Computed values

formula	symmetry	method	result
rhombohedral CLa2S	No. 166	DFT (r2SCAN)	interband part of Im ε(ω) at a photon energy of 0.5 eV 9.5; interband part of Im ε(ω) at a photon energy of 0.75 eV 8.9; interband part of Im ε(ω) at a photon energy of 1 eV 7.9; interband part of Im ε(ω) at a photon energy of 1.25 eV 7.2; interband part of Im ε(ω) at a photon energy of 1.5 eV 6.8; interband part of Im ε(ω) at a photon energy of 2 eV 5.7
trigonal O6PdRuSr	No. 149	DFT (r2SCAN)	CIELAB lightness 57; a* (CIELAB colour) 1; colour coordinate b* 1; CIE 1976 a,b chroma 1